Simulation summary

[r²SCANh] BLiO3Sr (space group P21/c, #14): calculated least direct gap = 6.29 eV